At the r²SCAN with HSE06 band edges level, titanium replacing tantalum in SrGaTaO₅ (C2/c, no. 15) shows an ε(+2/+1) − Ev of 1.01 eV, an Ec − ε(+2/+1) of 4.21 eV, an ε(+1/-1) − Ev of 1.24 eV, an Ec − ε(+1/-1) of 3.98 eV, an ε(-1/-2) − Ev of 5.09 eV and an Ec − ε(-1/-2) of 0.13 eV.

According to hybrid DFT (HSE06), O vacancy in Bi12TiO20 (I23) (site 8c at 0.4 0.4 0.4) (remark: further charges may be stable) has an ε(+2/0) − Ev of 3.24 eV and an Ec − ε(+2/0) of 0.29 eV.

At the hybrid DFT (HSE06) level, neodymium replacing germanium in γ-germanium nitride (Fd3̄m, no. 227) (8a (0.12, 0.12, 0.12)) (remark: 4f levels left out) shows an ε(+3/-1) − Ev of 0.85 eV and an Ec − ε(+3/-1) of 2.59 eV.

At the r²SCAN+rVV10 with HSE06 band edges level, a native tellurium interstitial in ordered CdTe₀.₇₅Se₀.₂₅ (P4̄3m, no. 215) shows an ε(+2/+1) − Ev of 0.13 eV, an Ec − ε(+2/+1) of 1.31 eV, an ε(+1/0) − Ev of 0.29 eV and an Ec − ε(+1/0) of 1.15 eV.

According to hybrid DFT (HSE06), magnesium replacing gallium in CdGa₄As₄Se (R3m, no. 160) (3a (0, 0, 0.2)) has an ε(0/-1) − Ev of 0.04 eV and an Ec − ε(0/-1) of 1.07 eV.

According to DD-RSH-CAM, silicon replacing boron in K₃BAs₂ (C2/c, no. 15) has an ε(+1/0) − Ev of 0.90 eV, an Ec − ε(+1/0) of 1.90 eV, an ε(0/-1) − Ev of 1.71 eV and an Ec − ε(0/-1) of 1.10 eV.

According to DFT (r2SCAN), a complex of scandium replacing silicon and a silicon-on-carbon antisite in 4H-silicon carbide has an ε(+3/+1) − Ev of 0.51 eV, an ε(+1/0) − Ev of 0.43 eV and an ε(0/-1) − Ev of 1.08 eV.

At the hybrid DFT (HSE06) level, a complex of aluminum replacing hafnium and tin replacing hafnium in monoclinic hafnia shows an ε(0/-1) − Ev of 0.82 eV, an Ec − ε(0/-1) of 4.87 eV, an ε(-1/-3) − Ev of 4.47 eV and an Ec − ε(-1/-3) of 1.22 eV.

According to r²SCAN with HSE06 band edges, a native oxygen interstitial in zinc aluminate spinel (Fd3̄m, no. 227) has an ε(+1/0) − Ev of 1.05 eV, an Ec − ε(+1/0) of 4.94 eV, an ε(-1/-2) − Ev of 4.52 eV and an Ec − ε(-1/-2) of 1.47 eV.

According to hybrid DFT (HSE06), an interstitial phosphorus atom in alpha-silicon nitride (remark: further charges may be stable) has an ε(+3/+2) − Ev of 0.75 eV, an Ec − ε(+3/+2) of 5.38 eV, an ε(+2/+1) − Ev of 1.82 eV, an Ec − ε(+2/+1) of 4.31 eV, an ε(+1/0) − Ev of 2.54 eV and an Ec − ε(+1/0) of 3.59 eV.

At the hybrid DFT (HSE06) level, the yttrium vacancy in M'-yttrium tantalate (P2/c, no. 13) shows an ε(-1/-3) − Ev of 1.58 eV and an Ec − ε(-1/-3) of 4.09 eV.

At the r²SCAN with HSE06 band edges level, fluorine replacing oxygen in YAlTeO₆ (P3̄1c, no. 163) (remark: further charges may be stable) shows an ε(+1/-1) − Ev of 3.77 eV and an Ec − ε(+1/-1) of 1.87 eV.